According to PBEsol+DMFT, TiSnPtSe$_6$ (space group #156) (+1.2% isotropic strain within the (0001) plane) has an electronic specific-heat coefficient γ of 3.258 mJ/(mol K²). At the PBEsol+DMFT level, the (100) surface of Ni2Cu (space group C2/c) (9.5 Å film) shows an electronic specific-heat coefficient γ of 120.06 mJ/(mol K²). At the PBEsol+DMFT level, Hf2Mn3Ge (space group P63/mmc) shows an electronic specific-heat coefficient γ of 28.026 mJ/(mol K²). According to PBEsol+DMFT, Ru$_2$Ni(001) (space group #63) (4.2 Å slab) has an electronic specific-heat coefficient γ of 15.141 mJ/(mol K²). According to PBEsol+DMFT, 1T-VTe$_2$ has an electronic specific-heat coefficient γ of 14.529 mJ/(mol K²). According to PBEsol+DMFT, TiO (space group P-62m) has an electronic specific-heat coefficient γ of 0.534 mJ/(mol K²). According to PBEsol+DMFT, MnCu$_4$Al$_5$ (space group #123) has an electronic specific-heat coefficient γ of 28.48 mJ/(mol K²). At the PBEsol+DMFT level, Ni$_3$Co$_3$Ga$_2$ (space group #47) (+3.6% isotropic strain within the (001) plane) shows an electronic specific-heat coefficient γ of 122.40 mJ/(mol K²). At the PBEsol+DMFT level, Cr$_2$Ga (space group #139) shows an electronic specific-heat coefficient γ of 9.216 mJ/(mol K²). According to PBEsol+DMFT, Nb$_2$WReS$_8$ (space group #25) has an electronic specific-heat coefficient γ of 17.23 mJ/(mol K²). According to PBEsol+DMFT, Mg$_4$NiPtS$_8$ (space group #12) has an electronic specific-heat coefficient γ of 9.52 mJ/(mol K²). According to PBEsol+DMFT, TiNi$_2$Pt (space group #123) (+3% isotropic strain within the (001) plane) has an electronic specific-heat coefficient γ of 4.176 mJ/(mol K²). According to PBEsol+DMFT, Co$_5$Pd$_4$Ni (space group #156) has an electronic specific-heat coefficient γ of 260.1 mJ/(mol K²). According to PBEsol+DMFT, Ti$_6$IrPt (space group #200) has an electronic specific-heat coefficient γ of 35.400 mJ/(mol K²). At the PBEsol+DMFT level, Ba$_4$CuAgO$_8$ (space group #65) shows an electronic specific-heat coefficient γ of 3.30 mJ/(mol K²). According to PBEsol+DMFT, Heusler TaCo$_2$Al (biaxially strained by +1% in the (001) plane, cell otherwise fixed) has an electronic specific-heat coefficient γ of 20.996 mJ/(mol K²). According to PBEsol+DMFT, TaNi (space group #129) has an electronic specific-heat coefficient γ of 2.868 mJ/(mol K²). According to PBEsol+DMFT, Zr2Ru3GeSi3 (space group Amm2) has an electronic specific-heat coefficient γ of 12.402 mJ/(mol K²). At the PBEsol+DMFT level, TiNiGe (space group P-62m) shows an electronic specific-heat coefficient γ of 5.751 mJ/(mol K²). According to PBEsol+DMFT, Co$_5$Ir (space group #123) (-1% isotropic strain within the (001) plane) has an electronic specific-heat coefficient γ of 65.34 mJ/(mol K²). At the PBEsol+DMFT level, Sc$_4$Ni$_3$In (space group #166) shows an electronic specific-heat coefficient γ of 12.616 mJ/(mol K²). At the PBEsol+DMFT level, Ti$_2$W$_7$ (space group #164) (uniaxial [1$\bar{1}$00] strain of +1.2%) shows an electronic specific-heat coefficient γ of 17.208 mJ/(mol K²). According to PBEsol+DMFT, MoPb$_3$O$_8$ (space group #71) has an electronic specific-heat coefficient γ of 5.40 mJ/(mol K²). According to PBEsol+DMFT, Nb$_4$VCrC$_2$N$_4$ (space group #8) (+1.5% isotropic strain within the (100) plane) has an electronic specific-heat coefficient γ of 14.92 mJ/(mol K²).